Simulation summary

At the DFT-PBEsol level, ordered Ga0.5Al0.5Sb in P-4m2, tetragonal shows a cell volume V of 231.6 Å³ and a number of atoms in the cell of 8. According to WC, TaRe2Ga in P4/mmm, tetragonal has a unit cell volume (Z = 1) of 60.80 Å³. According to DFT-r2SCAN, Cs2ZnFe(CN)6 in Fm-3m, cubic has a cell volume of 1108 Å³ and a number of formula units Z of 4. At the r²SCAN+rVV10 level, Sr2ThP2 in P-3m1, trigonal shows a unit-cell volume (10 atoms) of 330.2 Å³. According to r²SCAN+SOC, TiTaAl4 in Amm2 has a volume of the unit cell of 189.4 Å³ and a number of atoms in the cell of 12. At the r²SCAN+rVV10 level, Cs2Cu2TiSe4 in P42/mcm, tetragonal shows a unit-cell volume (18 atoms) of 483.3 Å³. According to SevenNet-l3i5 (machine-learned potential), MgCN2 in P63/mmc has a cell volume (8 atoms) of 89.56 Å³. At the r²SCAN+rVV10 level, KPt2S3 in R-3m, rhombohedral shows a unit cell volume (hexagonal axes, Z = 6) of 810.4 Å³. According to EAM (force field), Ta in Im-3m has a conventional cell volume of 36.02 Å³ and a number of atoms in the cell of 2. At the r²SCAN+D3(BJ) level, InGeO3 in P-31m, trigonal shows a volume of the conventional unit cell of 144.6 Å³, a number of atoms in the cell of 10 and a volume per atom of 14.46 Å³. At the DFT-PBEsol level, half-Heusler LuNiSb in F-43m, cubic shows a volume of the conventional unit cell (Z = 4) of 235.5 Å³ and a volume per atom of 19.62 Å³. At the DFT-HSE06 level, TiZrCoSi2 in F222 shows a volume of the conventional unit cell of 310.8 Å³ and a number of formula units Z of 4. At the r²SCAN+D3(BJ)-ATM level, WMoS4 in P-6m2 shows a unit cell volume of 109.0 Å³, a number of formula units Z of 1 and a volume per atom of 18.17 Å³. At the PET-MAD-S 1.6 (machine-learned potential) level, ZrTiSi2 in Pmc21, orthorhombic shows a unit cell volume of 130.9 Å³ and a number of formula units Z of 2. At the PET-MAD-S 1.6 (machine-learned potential) level, Ta4AlSi in I422 shows a cell volume (12 atoms) of 197.5 Å³. According to DFT-PBEsol, ordered In0.6Ga0.4N in I-4m2, tetragonal has a cell volume V (20 atoms) of 274.7 Å³ and a volume per atom of 13.74 Å³. According to DFT-r2SCAN, cubic strontium titanium trioxide in Pm-3m, cubic has a conventional cell volume (Z = 1) of 59.62 Å³ and a volume per atom of 11.92 Å³. At the r²SCAN+D4 level, LiAg2PSe4 in I-42m, tetragonal shows a volume of the conventional unit cell of 390.5 Å³ and a number of formula units Z of 2. At the DFT-PBEsol level, CoCu3 in Pm-3m, cubic shows a unit cell volume (Z = 1) of 44.47 Å³. At the r²SCAN+rVV10 level, Sr2C3ON4(CO3) in P1 shows a volume of the unit cell of 169.0 Å³, a number of atoms in the cell of 14 and a volume per atom of 12.07 Å³. At the DFT-r2SCAN level, Ca3Zr2O7 in I4/mmm, tetragonal shows a unit cell volume of 339.4 Å³ and a number of atoms in the cell of 24. At the DFT-HSE06 level, KNaMg2Si4O10F2 in C2/m, monoclinic shows a unit cell volume of 491.5 Å³, a number of atoms in the cell of 40 and a volume per atom of 12.29 Å³. At the DFT-r2SCAN level, La4Ir2Ag5 in P2/m, monoclinic shows a unit cell volume of 272.5 Å³ and a number of formula units Z of 1. At the DFT-r2SCAN level, dicalcium ruthenate in Cmce, orthorhombic shows a conventional cell volume (28 atoms) of 350.0 Å³. At the DFT-PBEsol level, FeCuSi in P63/mmc, hexagonal (remark: not the ground state) shows a unit cell volume (Z = 2) of 66.36 Å³ and a volume per atom of 11.06 Å³. According to DFT-PBEsol, CoVS3 in P21/m has a conventional cell volume of 143.2 Å³, a number of formula units Z of 2 and a volume per atom of 14.32 Å³. According to r²SCAN+rVV10, Cs2CdNp2Se6 in C2/m, monoclinic has a unit cell volume of 754.8 Å³ and a number of formula units Z of 2. According to DFT (LDA), WSTe in R3m has a unit cell volume (hexagonal axes) of 181.2 Å³, a number of atoms in the cell of 9 and a volume per atom of 20.13 Å³. According to DFT-PBE, La2Ag4ZnPb in R-3m has a conventional cell volume (hexagonal axes, 24 atoms) of 573.2 Å³ and a volume per atom of 23.88 Å³. At the DFT-r2SCAN level, zinc germanium diarsenide in P-4m2, tetragonal shows a unit cell volume (4 atoms) of 89.77 Å³. According to rev-vdW-DF2, tetradymite-type Sb2SeTe2 in R-3m, rhombohedral has a unit cell volume (hexagonal axes) of 479.2 Å³, a number of formula units Z of 3 and a volume per atom of 31.95 Å³. At the DFT-HSE06 level, Ag3UO4 in I4/mmm, tetragonal shows a unit cell volume (16 atoms) of 239.2 Å³.